Simulation summary

Sc2Ru3Sn in Cmmm, 119Sn Mössbauer spectrum; r2SCAN; isomer shift against CaSnO3 or SnO2 (Sn) 1.29 mm/s; quadrupole splitting (Sn) -0.67 mm/s; field gradient Vzz (Sn) 7.98 ×10²¹ V/m²; field gradient's asymmetry (Sn) 0.30
orthorhombic Ba3SnAs4 in Pnma, #62, tin-119 Mössbauer spectra; r²SCAN+rVV10; isomer shift against CaSnO3 or SnO2 (Sn) 1.81 mm/s; quadrupole splitting (Sn) -0.62 mm/s; field gradient Vzz (Sn) 6.85 ×10²¹ V/m²; field gradient's asymmetry (Sn) 0.80
rhombohedral ordered Sn0.75Ge0.25Te in R3m, #160, tin-119 Mössbauer spectra; r²SCAN+rVV10; isomer shift against CaSnO3 or SnO2 (Sn) 3.46 mm/s; quadrupole splitting (Sn) 0.08 mm/s; field gradient Vzz (Sn) -0.96 ×10²¹ V/m²; field gradient's asymmetry (Sn) 0.42
tetragonal V2Pd9Sn in P4/mmm, #123, tin-119 Mössbauer spectra; r2SCAN; isomer shift against CaSnO3 or SnO2 (Sn) 1.69 mm/s; quadrupole splitting (Sn) -0.07 mm/s; field gradient Vzz (Sn) 0.86 ×10²¹ V/m²; field gradient's asymmetry (Sn) 0.00
Pt4GaSn in P4/mmm, 119Sn Mössbauer spectrum; r2SCAN; isomer shift against CaSnO3 or SnO2 (Sn) 1.38 mm/s; quadrupole splitting (Sn) 0.78 mm/s; field gradient Vzz (Sn) -9.45 ×10²¹ V/m²; field gradient's asymmetry (Sn) 0.00
monoclinic La3Zn4Sn2 in C2/m, #12, tin-119 Mössbauer spectra; r2SCAN; isomer shift against CaSnO3 or SnO2 (Sn) 1.77 mm/s; quadrupole splitting (Sn) 0.71 mm/s; field gradient Vzz (Sn) -8.44 ×10²¹ V/m²; field gradient's asymmetry (Sn) 0.23
Cu6SnWS8 in F-43m, 119Sn Mössbauer spectrum; r2SCAN; isomer shift against CaSnO3 or SnO2 (Sn) 1.61 mm/s; quadrupole splitting (Sn) 0.00 mm/s
monoclinic Zn2Sn2AsP3 in C2, #5, tin-119 Mössbauer spectra; r2SCAN; isomer shift against CaSnO3 or SnO2 (Sn) 1.68 mm/s; quadrupole splitting (Sn) 0.07 mm/s; field gradient Vzz (Sn) -0.77 ×10²¹ V/m²; field gradient's asymmetry (Sn) 0.39
Ba6AuSn2 in P21/c, 119Sn Mössbauer spectrum; r2SCAN; isomer shift against CaSnO3 or SnO2 (Sn) 2.01 mm/s; quadrupole splitting (Sn) 0.55 mm/s; field gradient Vzz (Sn) -6.27 ×10²¹ V/m²; field gradient's asymmetry (Sn) 0.57
tetragonal Ca2Ag4Ga3Sn in P-4m2, #115, tin-119 Mössbauer spectra; r2SCAN; isomer shift against CaSnO3 or SnO2 (Sn) 2.03 mm/s; quadrupole splitting (Sn) 0.91 mm/s; field gradient Vzz (Sn) -11.0 ×10²¹ V/m²; field gradient's asymmetry (Sn) 0.00
K2Be2SnF8 in R-3m, 119Sn Mössbauer spectrum; r2SCAN; isomer shift against CaSnO3 or SnO2 (Sn) 4.68 mm/s; quadrupole splitting (Sn) 0.56 mm/s; field gradient Vzz (Sn) -6.78 ×10²¹ V/m²; field gradient's asymmetry (Sn) 0.00
triclinic Na2CrSnBr6 in P1, #1, tin-119 Mössbauer spectra; r²SCAN+rVV10; isomer shift against CaSnO3 or SnO2 (Sn) 4.18 mm/s; quadrupole splitting (Sn) 0.59 mm/s; field gradient Vzz (Sn) -7.15 ×10²¹ V/m²; field gradient's asymmetry (Sn) 0.04